At the r2SCAN+rVV10 shifted to the HSE06 gap level, Dy5C2Br9 (P21/c) shows a refractive index at 589 nm (at 54° from c) of 2.23, a refractive index at 589 nm (along b) of 2.32 and a refractive index at 589 nm (at 23° from a) of 2.32.
According to GGA-PBEsol, HfMnSb2 (P-3m1) has a shear modulus of 46 GPa and a Young's modulus of 115 GPa.
At the r²SCAN level, BaZn3 (Pmmn) shows a plasma frequency of 4.24 eV, a rms Fermi velocity of 5.44 ×10⁵ m/s, a resistivity times mean free path of 16.5 ×10⁻¹⁶ Ω m², a lowest plasma frequency of 1.97 eV, a highest plasma frequency of 5.35 eV and a resistivity times mean free path along best axis of 11.3 ×10⁻¹⁶ Ω m².
According to r²SCAN, TaAgAu (P4/nmm) has a states at the Fermi level per eV per atom of its element (Ta 5d) of 0.57, a states at the Fermi level per eV per atom of its element (Ag 4d) of 0.031 and a states at the Fermi level per eV per atom of its element (Au 5d) of 0.073.
At the r2SCAN+U level, ZnNiO2 (R-3m) shows a rms displacement along one axis at 298 K (Zn) of 0.071 Å, a rms displacement along one axis at 298 K (Ni) of 0.063 Å and a rms displacement along one axis at 298 K (O) of 0.073 Å.
According to r²SCAN, KIn2F7 (Immm) has a formation energy of -2.90 eV/atom.
At the PBE0 level, La on Hf's site next to Mg on Hf's site in monoclinic HfO2 (P21/c) (remark: the host may rearrange around La_Hf–Mg_Hf(-1)) shows a transition level above valence band (-1/-3) of 2.26 eV.
According to a dielectric-dependent hybrid + SOC, KTaO3/SrZrO3 on KTaO3(001) has a hole barrier from the first layer into the second of 0.212 eV, a computed first layer's gap of 3.775 eV and a computed second layer's gap of 5.897 eV.
At the DFT-LDA level, In5P3AsSb (Cm) (under biaxial strain of +2.25% in the (001) plane) shows a computed band gap of 0.00 eV.
At the r²SCAN level, BaSnTeO6 (P-31c) shows a mean phonon frequency (Ba) of 92 cm-1, a mean phonon frequency (Sn) of 210 cm-1, a mean phonon frequency (Te) of 255 cm-1 and a mean phonon frequency (O) of 453 cm-1.
According to MACE-MPA-0 (machine-learned potential), Lu2AsBi (R-3m) has an elastic constant C44 of 52.09 GPa, a Poisson's ratio (Hill average) of 0.264, a longitudinal speed of sound in a polycrystal of 3.380 km/s, a transverse speed of sound in a polycrystal of 1.914 km/s and an elastic Debye temperature of 213.1 K.
According to r²SCAN, CaCoN3 (C2/m) has a hole mass (at 2° from the normal to the ab plane) of 0.49 m_e, a hole mass (at 2° from a) of 3.2 m_e and a hole mass (along b) of 6.0 m_e.